Q: What does RPA, on RPBE's structures give for tetragonal TiTaSe(001) surface (P4/nmm) (sites: 1)?
A: The RPA adsorption energy of H is 1.01 eV.